| formula | symmetry | case | method | remark | result |
|---|---|---|---|---|---|
| AgAlS$_{2}$ | R3m, rhombohedral | - | DFT-r2SCAN | - | ΔE relative to I$\bar{4}$2d 89.38 meV atom⁻¹ |
| Ag$_{8}$InGa$_{4}$ | C2/m, monoclinic | - | DFT-r2SCAN | - | CIELAB lightness L* 91; CIELAB red-green coordinate a* 0.00; color parameter b* 4; CIE 1976 a,b chroma 4 |
| CaPtSi$_{3}$ | I4mm, tetragonal | interchange of one Pt atom and one Si atom, charge: 0 | DFT-r2SCAN | - | ΔE for site exchange of a nearby atom pair 0.53 eV |
| La$_{8}$Ge$_{3}$SbTe$_{4}$ | R$\bar{3}$m, rhombohedral | - | r2SCAN+rVV10 | - | interband ε$_{2}$ averaged over 800–2500 nm 6.5 |
| YAlO3 | Pnma | O vacancy, site 4c at 0.48 0.25 0.58, in the growth that favours it most | r2SCAN with HSE06 band edges | further charges may be stable | formation energy (charge +2, Fermi level at VBM) -6.19 eV; formation energy (charge +1, Fermi level at VBM) -2.70 eV; formation energy (charge 0, Fermi level at VBM) 1.51 eV; formation energy (charge -1, Fermi level at VBM) 8.07 eV; formation energy (charge -2, Fermi level at VBM) 14.90 eV |
| FeAl(BO$_{3}$)$_{2}$ | R$\bar{3}$, rhombohedral | temperature: 300, grain: 20 | r2SCAN+U | - | r2SCAN+U BTE 4ph share of heat-carrying phonon scattering at T = 300 K 3.2 %; Λ$_{50}$ (r2SCAN+U phonon BTE, 300 K) 46.2 nm |
| Na3YSc2S6 | C2/m | - | r2SCAN shifted to the HSE06 gap | - | photon energy hν at the 1 per micron onset of direct absorption 3.73 eV; theoretical absorption onset relative to the band gap 0.82 eV; photon energy hν at the 10 per micron onset of direct absorption 3.82 eV; direct absorption coefficient at 589 nm 0.00 per μm; ideal solar cell efficiency for a 0.5 μm thick absorber with direct absorption only 0.5 % |
| CdSb$_{6}$S$_{8}$I$_{4}$ | P$\bar{1}$, triclinic | - | r2SCAN+rVV10 | - | 45 component of the elastic stiffness tensor in Voigt notation 0.0 GPa; 46 component of the elastic stiffness tensor in Voigt notation -1.6 GPa; 56 component of the elastic stiffness tensor in Voigt notation -1.5 GPa |
| BaRu$_{2}$BP | I4mm, tetragonal | V$_\text{B}^{×}$, 25-atom cell, from the pure elements | TM | doubtful: it includes the strain energy of another functional's geometry | formation enthalpy 3.06 eV |
| MgCuO2 | I4mm | on the lattice of MgSnO2 | rev-vdW-DF2 | - | c$_{44}$ -3.68 GPa |
| Rb$_{2}$TlInCl$_{4}$ | P2/m, monoclinic | - | r2SCAN+rVV10 | - | theoretical band-gap energy 3.12 eV |
| Sr$_{4}$SiAs$_{4}$ | P$\bar{4}$3n, cubic | - | r2SCAN+rVV10 | - | bulk modulus 49 GPa |
| AuAlTe$_{2}$ | Ibam, orthorhombic | Pm$_\text{Au}$ | r2SCAN+rVV10 with HSE06 band edges | further charges may be stable | number of unpaired electrons outside 4f shells in charge state +2 0.00; number of unpaired electrons outside 4f shells in charge state +1 1 |
| V$_{8}$Au | I4/mmm, tetragonal | -1% uniaxial strain along [001] | MACE-MPA-0 (machine-learned potential) | - | average volume per atom 13.8 Å³ per atom |
| GaAl$_{2}$P$_{3}$ | Pmm2, orthorhombic | Cd$_\text{Al}$ (site 2 of 3), 1 in 8 | DFT (LDA) | - | theoretical largest eigenvalue gap in the neighborhood of the Fermi level 1.313 eV; theoretical gap between the highest occupied and lowest unoccupied levels 0.000 eV |
| FrAsSe$_{3}$ | P2$_{1}$, monoclinic | - | DFT-HSE06 | - | theoretical band-gap energy 2.15 eV |
| CuHg$_{2}$AlTe$_{4}$ | Pmn2$_{1}$, orthorhombic | - | r2SCAN and r2SCAN+rVV10 | - | maximum polar LO phonon wavenumber 316 1/cm |
| PbBi2Te4 on ZrSe2 | - | - | r2SCAN+rVV10 with HSE06 band edges | - | conduction-band edge of the top layer above that of the bottom layer -0.136 eV |
| Bi$_{2}$W$_{3}$O$_{12}$ | P2$_{1}$/c, monoclinic | - | DFT-HSE06 | - | average volume per atom 14.3 Å³ per atom |
| KNd(SO$_{4}$)$_{2}$·H$_{2}$O | P2$_{1}$/c, monoclinic | V$_\text{K}$ | DD-RSH-CAM | further charges may be stable; 4f levels left out | acceptor ionization energy (-1/0) 2.42 eV; charge-state transition level (-1/0) under the CBM 7.99 eV |
| Tl2HfSe3 | P21/m | - | r2SCAN+rVV10 | - | 46 component of the elastic stiffness tensor in Voigt notation -10.4 GPa |
| Mo$_{59}$Nb$_{25}$Ti$_{16}$ metallic glass | - | - | DFT-r2SCAN | a learned potential made the glass | mass per unit volume 8.640 g/cm3; average coordination number 12.9; average distance between bonded atoms 2.930 Å; formation energy per atom (E$_{form}$) 0.220 eV atom⁻¹ |
| Cu$_{2}$NiGeSe$_{4}$ | C2, monoclinic | - | DFT-r2SCAN | - | electron occupation of the 4p subshell per germanium atom 2.2; electron occupation of the 4p subshell per selenium atom 4.7; occupied Se 4p band centre relative to E$_{F}$ -3.94 eV |
| Am2Se2S | Cmcm | - | r2SCAN+rVV10 | - | volume magnetization μ$_{0M}$ 1.09 T; degree of spin polarisation at the Fermi energy 100 % |